DFT results

monoclinic LaPd2Al3 (No. 12) by DFT-r2SCAN → volume of the conventional unit cell (36 atoms) 686.9 Å³, volume per atom 19.08 Å³